Simulation summary

formula  space group  functional  volume of the conventional unit cell [Å³]  number of formula units Z
SnGeSi4  Cm  PET-OMat-S (machine-learned potential)  603.8  4